Simulation summary

* NiPdS4 (C2/c): r2SCAN+rVV10 minimum S–S interatomic distance 2.08 Å, first-neighbor distance r(Ni–S) 2.15 Å, first-neighbor distance r(Pd–S) 2.27 Å
* chromatite (CrCaO₄), (100) surface: r²SCAN surface electron affinity (semilocal DFT) 5.18 eV, surface IE (semilocal DFT) 7.91 eV
* Au₃IrLa₂Ge₄ (P4mm, No. 99): PBEsol + spin-orbit coupling superconducting energy gap 0.055 meV, London magnetic penetration depth 58 nm, coherence length 1600 nm, γ (with electron-phonon mass enhancement) 12 mJ/(K² mol of formula units), N_↑(EF) + N_↓(EF) 0.34 per eV per atom, ωp 4.1 eV
* protoenstatite (MgSiO₃): HSE06 calculated bandgap energy 6.63 eV; vs experiment: MgSiO3 (enstatite, Pbca): band gap = 8.8 eV (300 K, normal-incidence specular reflectance)
* Sm₂SCl₄ (C2/c, No. 15): r²SCAN strongest infrared line wavenumber 221 cm⁻¹, band strength A of the most intense IR absorption 404 km/mol, total infrared intensity 1924 km/mol, wavenumber of the highest-lying longitudinal polar phonon 328 cm⁻¹
* BeLaH₅ (Imm2, No. 44): r²SCAN (remark: has imaginary modes; without LO-TO splitting) top zone-centre optical mode 1513 cm⁻¹
* MgAg₂SrF₆ (P2₁/c, No. 14): r²SCAN (remark: without LO-TO splitting) top zone-centre optical mode 464 cm⁻¹
* Cd₃MgTe₄ (P4̄3m, No. 215), (110) surface: HSE06, as a correction to r2SCAN+rVV10 surface ionization potential from the HSE06 hybrid functional 5.93 eV, HSE06 electron affinity of the most stable surface 3.94 eV
* NiPtGe (P4/nmm, No. 129): PBEsol elastic stiffness constant C33 351.6 GPa, elastic stiffness constant C44 22.96 GPa, unscreened plasma energy averaged over polarisation directions 3.471 eV, unscreened plasma energy in the basal plane 3.630 eV, ħω_p,c 3.128 eV, ρ0λ averaged over transport directions 28.90 10⁻¹⁶ Ω m²
* Ni3VSeS3 (R3m): r²SCAN shear modulus of elasticity 25.1 GPa, Young's modulus E 64.7 GPa, Poisson's ratio 0.29, volumetric mass density 4.52 g cm⁻³, B 50.7 GPa, universal anisotropic index 0.84
* ZnIrZr₂ (P2₁/m, No. 11): r²SCAN colour parameter L* 77, CIELAB a* 3, yellowness (b*) 6, C* value in CIELAB color space 7
* Zr₂SiGeO₈ (I4̄m2, No. 119), +2% biaxial strain in the (110) plane, other dimensions held: PBEsol calculated bandgap energy 4.42 eV
* AlTiHf₂ (Fm3̄m, No. 225): PBEsol+DMFT largest lasting magnetic moment of any d shell in the paramagnetic regime 1.099 μ_B, largest instantaneous d-shell magnetic moment 1.884 μ_B, mass enhancement m*/m 2.030
* Bi₂Sr₆PN (P2₁/c, No. 14): r2SCAN+rVV10 B0 40 GPa
* Ti2O3 (Immm): r2SCAN+U shear modulus of elasticity 81.3 GPa, Young's modulus E 213 GPa, Poisson's ratio 0.31, volumetric mass density 4.23 g cm⁻³, B 183 GPa, universal anisotropic index 1.6; vs experiment: Ti2O3 (R-3c): shear modulus = 94.5 GPa, bulk modulus = 208 GPa; Ti2O3 (hexagonal, R-3c): density = 4.6 g/cm³ (theoretical density); Ti2O3 (α-Al2O3 type, R-3c): Poisson's ratio = 0.302 (296 K, Hill average of single-crystal constants, ultrasonic pulse)
* IrNi₃Y₂P₄ (P4̄m2, No. 115): r²SCAN mean Y Bader volume 13.9 Å^3, mean Ni Bader volume 11.8 Å^3, mean Ir Bader volume 18.9 Å^3, mean P Bader volume 16.0 Å^3